Simulation summary

crystal	space group	system	functional	mean isomer shift against α-iron [mm/s]
Ti4MoFe3	P4/mmm	57Fe Mössbauer spectrum	r2SCAN	-0.25
C36H20Fe4O12P2S2	P-1	57Fe Mössbauer spectrum	r²SCAN+rVV10	-0.21